According to r²SCAN, Ce2HfVN5 (Cmc21, No. 36) has a nearest-neighbour V–N distance of 1.80 angstrom, a nearest-neighbour Hf–N distance of 2.14 angstrom and a nearest-neighbour Ce–N distance of 2.34 angstrom.
According to r²SCAN+U, In3V2F9 (R-3c, No. 167) has a nearest-neighbour V–F distance of 1.89 angstrom and a nearest-neighbour In–F distance of 2.54 angstrom.
At the r²SCAN+rVV10 level, RbNdGeS4 (P21/m, No. 11) shows a nearest-neighbour Ge–S distance of 2.18 angstrom, a nearest-neighbour Nd–S distance of 2.87 angstrom and a nearest-neighbour Rb–S distance of 3.29 angstrom.
At the r²SCAN level, BaZnSi (P63/mmc, No. 194) shows a nearest-neighbour Zn–Si distance of 2.51 angstrom, a nearest-neighbour Ba–Si distance of 3.51 angstrom and a nearest-neighbour Ba–Zn distance of 3.51 angstrom.
According to r²SCAN, YRuPtSi2 (I-4m2) has a nearest-neighbour Pt–Si distance of 2.41 angstrom, a nearest-neighbour Ru–Si distance of 2.41 angstrom and a nearest-neighbour Y–Si distance of 3.12 angstrom.
At the r²SCAN+rVV10 level, Hg3PCl3 (P-3m1, No. 164) shows a nearest-neighbour Hg–P distance of 2.40 angstrom and a nearest-neighbour Hg–Cl distance of 2.67 angstrom.
At the r²SCAN level, Rb2HAsO4·6H2O (Cc, No. 9) shows a nearest-neighbour H–O distance of 0.97 angstrom, a nearest-neighbour As–O distance of 1.67 angstrom and a nearest-neighbour Rb–O distance of 2.81 angstrom.
At the r²SCAN level, RhPt (P4/mmm, No. 123) shows a nearest-neighbour Rh–Pt distance of 2.74 angstrom.
According to r²SCAN+rVV10, KCaNpCl6 (P-31c, No. 163) has a nearest-neighbour Ca–Cl distance of 2.73 angstrom, a nearest-neighbour Np–Cl distance of 2.75 angstrom and a nearest-neighbour K–Cl distance of 3.11 angstrom.
According to r²SCAN, Na2ReF7 (C2/c, No. 15) has a nearest-neighbour Re–F distance of 1.94 angstrom and a nearest-neighbour Na–F distance of 2.32 angstrom.
According to r²SCAN, Dy2Ni12As7 (P-6, No. 174) has a nearest-neighbour Ni–As distance of 2.25 angstrom and a nearest-neighbour Dy–As distance of 2.95 angstrom.
At the r²SCAN+U level, Y3MnO7 (C2221, No. 20) shows a nearest-neighbour Mn–O distance of 1.89 angstrom and a nearest-neighbour Y–O distance of 2.19 angstrom.